First-principles data

r2SCAN meta-GGA gives ScAsS3 [R3c] a cell volume V (hexagonal axes) of 725.5 Å³ and a number of atoms in the cell of 30. CHGNet 0.3.0 (machine-learned potential) predicts that NaCrS2 [P-3m1] has a cell volume V (Z = 1) of 72.58 Å³.